Calculated properties

compound & space group & case & experiment & functional & remark & result \\
\hline
YCoB2 & Pnma & at 300 K & - & r2SCAN & - & cubic anharmonic force as a percentage of the harmonic force at classical thermal displacements 14; percent 4-phonon contribution to τ⁻¹ of heat-carrying phonons 4; percentage contribution of tunneling to thermal conductivity 1 \\
Ba₅H(BO₃)₃ & C222₁ & - & - & r2SCAN & - & energy offset between the first and second valence bands 0.00 eV \\
ZrO2 & P42/nmc & interstitial Pd, in the growth that favours it most & - & r²SCAN with HSE06 band edges & further charges may be stable & defect formation energy at the valence band maximum (q = +4) -4.94 eV; defect formation energy at the valence band maximum (q = +3) -2.76 eV; defect formation energy at the valence band maximum (q = +1) 2.26 eV; defect formation energy at the valence band maximum (q = 0) 5.49 eV \\
Zr₂NiPt & Amm2 & - & - & r2SCAN & - & resistivity–mean free path product along the worst axis 22.3 ×10⁻¹⁶ Ω m² \\
Ca2FeIr3Ga4 & P-4m2 & - & - & r2SCAN & - & EFG V_zz (Ca) 1.65 ×10²¹ V/m²; asymmetry parameter η of the Ca EFG tensor 0.03; Ca quadrupolar coupling magnitude 1.63 MHz; highest zero-field quadrupole resonance frequency of the Ca nuclei 0.349 MHz; asymmetry parameter η of the Fe EFG tensor 0.00 \\
Mg₂Pd₄InSn & R-3m & - & - & r2SCAN & - & N(E_F) including spin-orbit coupling 0.32 per eV per atom \\
SrCa2LaIr & P4/mmm & - & - & vdW-DF & - & volume 37.4 Å³ per atom \\
zinc-blende InP & F-43m & Si on In's site next to interstitial H & - & HSE06 & - & association energy (E_F at the VBM, energy released on pairing) -0.16 eV; association energy (E_F at midgap, energy released on pairing) -0.16 eV; association energy (E_F at the CBM, energy released on pairing) 0.95 eV; association energy (neutral pair from neutral constituents, energy released on pairing) 1.00 eV \\
Sc₂Rh₆C & Fm-3m & - & - & r2SCAN & - & real part ε_1 of the complex permittivity for 633 nm light 6.8; imaginary part of the relative permittivity at 633 nm 21 \\
Mn₃Pd₁₂Ag & P4/mmm & - & - & r2SCAN & - & max. atomic-sphere spin moment m_s 4.20 μ_B \\
Au5CoNi2 & I4/mmm & on the lattice of Ir5CoNi2 & - & PBEsol+DMFT & - & largest screened d-shell local moment in the paramagnetic phase 1.425 μ_B; instantaneous d-shell moment (maximum over sites) 1.744 μ_B; mass enhancement factor 4.081 \\
KZr₂Nb₂Ge₂O & P4/nmm & - & - & r2SCAN & - & calculated electronic band gap 0.00 eV \\
SrCaSi₂P₄ & I-4 & - & - & r2SCAN & has imaginary modes & largest imaginary phonon frequency -49 cm-1; high-frequency edge of the phonon DOS 534 cm-1; highest zone-center longitudinal optical phonon frequency 534 cm-1 \\
gadolinium disulfide & P2₁/c & - & GdS2 (phase not stated): density = 5.9 g/cm³ (pycnometry) & r2SCAN & - & mass density 5.91 g/cc; energy relative to the most stable decomposition products 5 meV/atom; cohesive energy per atom 5.29 eV/atom \\
C₈H₄N₂S₂ & P2₁/c & at p = 6 GPa & - & M08-SO & - & calculated electronic band gap 5.71 eV \\
KBa₂AcO₄ & P2/m & - & - & r2SCAN & - & electron density-of-states effective mass 0.71 m₀; effective conduction band density of states (300 K) 1.5e+19 cm^-3; E_CB2 − E_CB1 1.51 eV; effective mass (holes) 1.2 m₀; valence band DOS mass 3.0 m₀; N_V (300 K) 1.3e+20 cm^-3 \\
In4NPAs2 & R3m & -1% uniaxial strain along [1-100] & - & GFN1-xTB (tight binding) & - & volume 24.4 Å³ per atom \\
M-yttrium tantalate & - & Co-on-Ta substitution (Co_Ta) & - & r²SCAN with HSE06 band edges & - & emission FWHM at room temperature for electron capture in charge state -1 0.63 eV \\
Mg₂GeSiN₄ & Pmn2₁ & - & - & r2SCAN & - & electron density-of-states effective mass 0.32 m₀; hole density-of-states effective mass 4.48 m₀; minimum CB to CB+1 separation ΔE_min around the CBM 1.59 eV; m*_e along the lightest axis 0.23 m₀; effective electron mass m_n* in the direction of largest mass 0.40 m₀; splitting between the spin-up and spin-down conduction band minima 0.00 eV \\
Sc₅Ru₄In & P4/mmm & - & - & r²SCAN+SOC & - & enthalpy of formation -0.63 eV/atom \\
Ca2InGa & Fm-3m & - & - & r2SCAN & - & λ at the reflectance dip 490 nm; reflectance at the dip 46 % \\
Sr₃AlBi₃ & Cmce & - & - & r²SCAN+rVV10 & - & single-crystal elastic constant C11 62.5 GPa; single-crystal elastic constant C12 20.5 GPa; single-crystal elastic constant C13 16.4 GPa; single-crystal elastic constant C22 62.3 GPa; single-crystal elastic constant C23 21.1 GPa; single-crystal elastic constant C33 71.4 GPa \\
MgZnRb₂F₆ & Fm-3m & - & - & PBEsol & - & volume 13.6 Å³ per atom \\
Cu₄Au₄Ge & I4/mmm & - & - & r2SCAN & - & reflectance at 450 nm 60 %; reflectance at 550 nm 68 %; reflectance at 633 nm 76 %; reflectance at 650 nm 77 % \\